First-principles data

[DFT (PBE)] FeS3 (iron trisulfide) [No. 204]: magnetic moment = 0.00 μB per formula unit
[r2SCAN+U] SrMnF6 [R-3m]: magnetic moment = 3.00 μB per formula unit
[DFT (r2SCAN)] Sc2Fe5C4 [Fmmm]: magnetic moment = 3.70 μB per formula unit
[HSE12s] PrHI2 [No. 194] (remark: another spin order may be lower): magnetic moment = 2.0 μB per formula unit